DFT results

PET-OMAD-S (machine-learned potential) run on fluorite-type PtSn₂ finished: unit cell volume = 268.2 Å³, number of formula units Z = 4, volume per atom = 22.35 Å³
DFT-r2SCAN run on monoclinic LaScO₄ (Cm) finished: volume of the unit cell (12 atoms) = 156.1 Å³
WC run on tetragonal CsInS₂ (I4̄m2) finished: unit-cell volume = 229.4 Å³, number of atoms in the cell = 8
PET-OMat-S (machine-learned potential) run on Ta2WMo8 (C2/m) finished: unit cell volume = 356.8 Å³, number of formula units Z = 2
DFT-r2SCAN run on delta-NiIn finished: unit cell volume = 30.30 Å³, number of atoms in the cell = 2
DFT-r2SCAN run on orthorhombic CuAuIn₂ (Amm2) finished: cell volume V (Z = 2) = 155.5 Å³
PBEsol+D3(BJ) run on SrAg2Ga3 (P6/mmm) finished: unit-cell volume = 113.2 Å³, number of formula units Z = 1
DFT-PBEsol run on MgWO4 (I41/amd) finished: unit cell volume = 304.5 Å³, number of atoms in the cell = 24
PET-MAD-S 1.6 (machine-learned potential) run on hexagonal BaTiTe₃ (P6₃/mmc) finished: unit cell volume = 319.8 Å³, number of formula units Z = 2
MS-PBEl run on orthorhombic Be₂Zn₂STe₃ (Pmm2) finished: unit cell volume = 187.9 Å³, number of formula units Z = 1, volume per atom = 23.49 Å³
r2SCAN+rVV10 run on CsSrI3 (Cmcm) finished: unit cell volume (Z = 4) = 934.0 Å³
DFT-r2SCAN run on tetragonal Sc₄Mg₃In (I4/mmm) finished: conventional cell volume = 364.5 Å³, number of atoms in the cell = 16